1. Ba$_3$Al$_2$Si$_2$ (Immm, no. 71): r2SCAN Drude plasma energy 2.1 eV, rms electron speed at E$_F$ 0.37 ×10⁶ m/s, logarithmic average phonon frequency ω$_{log}$ 15 meV, ħω̄_2 19 meV, Eliashberg function moment 2∫ω α²F(ω) dω 120 meV², λ-weighted median phonon energy 18 meV
2. La$_2$FeZnC (P4/mmm, no. 123), Ga dopant on a Zn site, 1 out of 6: BLYP (remark: doubtful: it includes the strain energy of another functional's geometry) ΔE$_{sub}$ -0.44 eV
3. CdGaSbTe (R3m, no. 160): strained cells' levels (r2SCAN, without spin-orbit coupling) hole deformation potential 2.1 eV
4. K$_2$Sn(NH$_2$)$_6$ (R$\bar{3}$, no. 148), Ba dopant on a K site, chemical potential limit: equilibrium with host decomposition phases: r2SCAN with HSE06 band edges (remark: further charges may be stable) defect formation energy of the +1 charge state for E$_F$ at the valence band edge -2.29 eV
5. Li$_4$MnPtO$_6$ (C2, no. 5): r2SCAN+U ΔE$_{hull}$ 5 meV/atom, density 5.93 g/cm3, DFT+SOC formation energy -1.885 eV/atom
6. Sr2Mg2SiGe (P4mm), -1.5% uniaxial strain along [110]: HSE06 lowest zone-center optical phonon frequency (negative if imaginary) 94.62 1/cm
7. Sr$_2$MgAsP (Cmc2$_1$, no. 36): r2SCAN+rVV10 electron effective mass along [100] 0.19 m_e, electron effective mass along c 0.75 m_e, m$_e$* along b 0.89 m_e
8. Sc$_4$Y$_3$N$_7$ (Immm, no. 71): PBEsol volume per atom 12.5 Å³ per atom